- amorphous W76La24: r²SCAN (remark: a learned potential made the glass; the alloy has partly unmixed) vibrational entropy (300 K) 5.10 k_B per atom, zero point energy EZP 21.8 meV per atom
- amorphous 84TiO2-16TeO2 (mol%): r2SCAN+rVV10 (remark: a learned potential made the glass) vibrational entropy (300 K) 2.16 k_B per atom, zero point energy EZP 72.9 meV per atom